First-principles data

[r2SCAN] Al2IrTa3C (Fd-3m): ΔE_hull = 0.0 meV per atom, cohesive energy = 7.36 eV per atom, DOS at EF = 0.31 per eV per atom, band-structure Sommerfeld coefficient γ_band = 5.18 mJ/(mol K²), mass density = 13.32 g cm⁻³, formation energy with SOC = -0.823 eV per atom
[r2SCAN] Sr6PtCu (P-31c): ΔE_hull = 40 meV per atom, cohesive energy = 2.82 eV per atom, DOS at EF = 0.56 per eV per atom, band-structure Sommerfeld coefficient γ_band = 10.56 mJ/(mol K²), mass density = 3.73 g cm⁻³, formation energy with SOC = -0.262 eV per atom
[r2SCAN] Mn7SrO12 (Im-3): ΔE_hull = 0.0 meV per atom, cohesive energy = 5.15 eV per atom, DOS at EF = 0.13 per eV per atom, band-structure Sommerfeld coefficient γ_band = 6.2 mJ/(mol K²), mass density = 5.45 g cm⁻³
[PBEsol, harmonic, at constant volume] HfLaO2N oxynitride perovskite: PBEsol harmonic phonon heat capacity CV at 298 K = 102.0 J/(mol K)